Mn2Ge3O8 (C2/m) by r2SCAN+U → total magnetic moment per atom 0.00 μ_B/atom